First-principles data

Gd3Y13O24 (P1) / r2SCAN meta-GGA / maximum longitudinal piezoelectric coefficient d33 0.2 pC/N / piezoelectric coefficient e33 along the direction of its maximum 0.04 C/m² / maximum effective transverse piezoelectric coefficient e31,f 0.01 C/m² / hydrostatic piezoelectric strain constant 0.2 pC/N / max. piezoelectric shear coefficient d_shear 0.2 pC/N